r2SCAN predicts that Al1 Lu2 Ni9 (Cmmm, no. 65) has a conventional cell volume of 315.8 Å³, a number of formula units Z of 2 and a volume per atom of 13.16 Å³.
r²SCAN+D3(BJ) gives In4 S1 Se1 Te2 (R3m, no. 160) a unit-cell volume (hexagonal axes) of 760.8 Å³, a number of formula units Z of 3 and a volume per atom of 31.70 Å³.
PBE+D4+U predicts that ordered Ba₀.₅Sr₀.₅Si₂ (P3̄m1, no. 164) has a conventional cell volume of 142.9 Å³ and a number of atoms in the cell of 6.
r²SCAN+U gives Na4Ni5O10 (P-1) a volume of the conventional unit cell (19 atoms) of 192.8 Å³.
r2SCAN gives Ba1 Na2 Se4 Si1 (I4̄2m, no. 121) a cell volume (Z = 2) of 450.2 Å³.
r2SCAN predicts that Ca2 Hf1 P4 Sc1 (P2/m, no. 10) has a unit cell volume of 169.8 Å³, a number of atoms in the cell of 8 and a volume per atom of 21.22 Å³.
r2SCAN predicts that Ni4 Sm1 Sn1 (Cmmm, no. 65) has a volume of the unit cell of 183.2 Å³ and a number of atoms in the cell of 12.
r²SCAN+U gives Al1 Cr3 Li4 O8 (P1̄, no. 2) a unit cell volume of 136.8 Å³, a number of atoms in the cell of 16 and a volume per atom of 8.550 Å³.
r²SCAN+D3(BJ) gives wurtzite ZnS (P63mc) a volume of the conventional unit cell of 77.14 Å³ and a number of formula units Z of 2.
SevenNet-l3i5 (machine-learned potential) predicts that Ir5 Ru1 (P4/mmm, no. 123) has a unit-cell volume (Z = 1) of 86.53 Å³ and a volume per atom of 14.42 Å³.
MS2 predicts that PtAuSb2 (P-3m1) has a cell volume of 87.04 Å³ and a number of formula units Z of 1.
r2SCAN gives Cu1 Li7 N4 Yb2 (Imm2, no. 44) a volume of the unit cell of 343.8 Å³, a number of formula units Z of 2 and a volume per atom of 12.28 Å³.